Computed values

r2SCAN and r2SCAN+rVV10 run on orthorhombic Sr2InSbS5 [No. 36] finished: largest electrons' part of the Pockels coefficient = 0.64 pm/V